{"formula": "NiCoGa2", "sg": "P4/mmm", "xc": "r2SCAN+rVV10", "cell volume (Z = 1) [Å³]": 46.52}
{"formula": "BAl2P3", "sg": "I-4m2", "xc": "DFT-PBEsol", "conventional cell volume [Å³]": 207.2, "number of formula units Z": 2, "volume per atom [Å³]": 17.27}
{"formula": "BiOF", "sg": "P31m", "xc": "r2SCAN+D4", "volume of the unit cell (Z = 3) [Å³]": 135.3}
{"formula": "Zr3O3N2", "sg": "Cmcm", "xc": "HSE06+D3", "volume of the unit cell [Å³]": 445.1, "number of atoms in the cell": 32}
{"formula": "BeLiAs", "sg": "P4/nmm", "xc": "DFT-PBE", "unit cell volume [Å³]": 86.82, "number of formula units Z": 2}
{"formula": "Co2SiP", "sg": "Pmn2_1", "xc": "DFT-r2SCAN", "cell volume V [Å³]": 90.40, "number of formula units Z": 2}
{"formula": "spinel Ni2GeO4", "xc": "DFT-PBEsol", "unit cell volume [Å³]": 551.3, "number of formula units Z": 8, "volume per atom [Å³]": 9.844}
{"formula": "Zn5Pd4Ru", "sg": "Pmmm", "xc": "DFT-r2SCAN", "cell volume (20 atoms) [Å³]": 276.4}
{"formula": "Zr3HfO8", "sg": "P-4m2", "xc": "PET-OMat-S (machine-learned potential)", "volume of the unit cell [Å³]": 137.7, "number of formula units Z": 1}
{"formula": "GaBP2", "sg": "P3m1", "xc": "PET-OMAD-S (machine-learned potential)", "unit cell volume (Z = 2) [Å³]": 124.1}
{"formula": "BC2N", "sg": "P3m1", "xc": "DFT-r2SCAN", "unit cell volume (4 atoms) [Å³]": 23.32}
{"formula": "Ti2ZnBaN4", "sg": "Ama2", "xc": "DFT-r2SCAN", "unit cell volume (32 atoms) [Å³]": 534.4}
{"formula": "CrB-type PdZr", "xc": "optB86b-vdW", "cell volume (Z = 4) [Å³]": 150.6, "volume per atom [Å³]": 18.83}
{"formula": "CuAl", "sg": "P-6m2", "xc": "DFT-PBE", "unit cell volume [Å³]": 27.41, "number of formula units Z": 1}
{"formula": "NiAs-type NiSb", "xc": "DFT-PBEsol", "unit cell volume (Z = 2) [Å³]": 67.34}
{"formula": "Al3NiCoRu", "sg": "P4mm", "xc": "DFT (LDA)", "cell volume V [Å³]": 70.97, "number of atoms in the cell": 6, "volume per atom [Å³]": 11.83}
{"formula": "Mn3LiS4F2", "sg": "P-3m1", "xc": "r2SCAN+rVV10", "unit cell volume [Å³]": 158.1, "number of atoms in the cell": 10, "volume per atom [Å³]": 15.81}
{"formula": "chalcocyanite (CuSO4)", "xc": "RPBE", "remark": "it relaxed far from the starting structure", "conventional cell volume [Å³]": 324.2, "number of formula units Z": 4}
{"formula": "RuGe", "sg": "P6_3/mmc", "xc": "PET-OMat-S (machine-learned potential)", "cell volume (Z = 2) [Å³]": 75.42}
{"formula": "WFe2Al", "sg": "I4/mmm", "xc": "DFT-PBE", "unit cell volume (Z = 2) [Å³]": 101.8, "volume per atom [Å³]": 12.72}
{"formula": "GeAs2", "sg": "Pnma", "xc": "DFT-r2SCAN", "volume of the conventional unit cell (Z = 4) [Å³]": 285.5}
{"formula": "PbBaF6", "sg": "R-3", "xc": "PET-MAD-S 1.6 (machine-learned potential)", "cell volume (hexagonal axes) [Å³]": 362.0, "number of formula units Z": 3}
{"formula": "H3IO2", "sg": "P1", "xc": "r2SCAN+D4", "cell volume [Å³]": 257.2, "number of formula units Z": 3}
{"formula": "NbCr2O8", "sg": "C2/m", "xc": "r2SCAN+rVV10", "cell volume V [Å³]": 298.8, "number of atoms in the cell": 22}